GFN1-xTB (tight binding) run on Ga4Al3As7 (R3m) finished: conventional cell volume (hexagonal axes) = 964.8 Å³, number of atoms in the cell = 42, volume per atom = 22.97 Å³
PET-OMat-S (machine-learned potential) run on Li2AlGaTe4 (Pc) finished: unit cell volume = 491.1 Å³, number of formula units Z = 2, volume per atom = 30.70 Å³
r2SCAN run on TcPt (P-6m2) finished: unit-cell volume (Z = 1) = 29.22 Å³
MACE-MPA-0 (machine-learned potential) run on Na2SnBr4 (Cmmm) finished: unit-cell volume (14 atoms) = 468.1 Å³
PBEsol run on Fe6Sc2N (P4/mmm) finished: cell volume = 104.8 Å³, number of formula units Z = 1
PET-OMat-S (machine-learned potential) run on EuSrHfZrO6 (F-43m) finished: unit-cell volume = 572.8 Å³, number of atoms in the cell = 40
r2SCAN run on Ba6MgCu (I4/mmm) finished: unit-cell volume = 808.6 Å³, number of formula units Z = 2
r2SCAN run on Sc2SeTe (R-3m) finished: conventional cell volume (hexagonal axes) = 274.2 Å³, number of formula units Z = 3
TPSS run on Cs3K2LiBi2 (R-3m) finished: unit cell volume (hexagonal axes) = 1085 Å³, number of formula units Z = 3
PET-OMat-S (machine-learned potential) run on Li6Ce2BiAs3 (Cm) finished: unit cell volume (24 atoms) = 477.5 Å³
r2SCAN run on BaSrPb2Zn2N4 (Amm2) finished: unit cell volume = 396.2 Å³, number of atoms in the cell = 20
PBE run on LiAlSi2N4 (I-4) finished: conventional cell volume (Z = 2) = 157.1 Å³
PBEsol run on Hf2Mo3C5 (R-3m) finished: conventional cell volume (hexagonal axes, 30 atoms) = 326.0 Å³
r2SCAN+rVV10 run on CoSb16Si15Te48 (R3) finished: conventional cell volume (hexagonal axes, Z = 3) = 7697 Å³
optB88-vdW run on rutile MgF2 (P42/mnm) finished: cell volume (Z = 2) = 67.08 Å³
PET-OMat-S (machine-learned potential) run on Cd5ZnTe2S2Se2 (Cm) finished: unit cell volume = 706.6 Å³, number of formula units Z = 2
PBEsol run on AlGa3P4 (P-43m) finished: unit-cell volume = 161.5 Å³, number of atoms in the cell = 8
r2SCAN+U run on Mg2MnO4 (Cmmm) finished: cell volume = 144.1 Å³, number of atoms in the cell = 14
r2SCAN+rVV10 run on RbReO2Cl4 (P1) finished: cell volume V = 187.2 Å³, number of formula units Z = 1
PET-OMAD-S (machine-learned potential) run on Pb3Si (P-4m2) finished: cell volume = 141.2 Å³, number of formula units Z = 1
r2SCAN run on AlGaTe5 (I-4) finished: unit-cell volume = 462.1 Å³, number of atoms in the cell = 14, volume per atom = 33.00 Å³
r2SCAN+rVV10 run on Cs4Ta2Ni3Zn2As7 (Pm) finished: unit-cell volume = 934.2 Å³, number of atoms in the cell = 36
HSE06 run on BeB2O4 (P31) finished: unit-cell volume = 296.5 Å³, number of atoms in the cell = 42, volume per atom = 7.060 Å³
SCAN+rVV10 run on HfTiGe (P4/nmm) finished: cell volume V = 103.6 Å³, number of atoms in the cell = 6
r2SCAN run on Co2O(PO4) (I41/amd) finished: unit cell volume (Z = 4) = 343.0 Å³, volume per atom = 10.72 Å³
PBEsol run on Rb2Cu2SSe (Amm2) finished: cell volume = 368.2 Å³, number of formula units Z = 2
r2SCAN run on NaBF4 (sodium fluoborate) (P6222) finished: unit-cell volume = 245.3 Å³, number of formula units Z = 3
r2SCAN run on GeSi5C6 (C222) finished: volume of the conventional unit cell (Z = 2) = 253.9 Å³
PET-OMAD-S (machine-learned potential) run on Cu7PtAu (Imm2) finished: cell volume = 224.6 Å³, number of atoms in the cell = 18, volume per atom = 12.48 Å³
MACE-MPA-0 (machine-learned potential) run on Al3As2Sb (Imm2) finished: unit cell volume = 302.4 Å³, number of formula units Z = 2
MACE-MPA-0 (machine-learned potential) run on CoNiFe (Imm2) finished: cell volume = 67.60 Å³, number of atoms in the cell = 6
r2SCAN run on Ruddlesden-Popper Sr3Fe2O6 finished: unit cell volume = 301.6 Å³, number of atoms in the cell = 22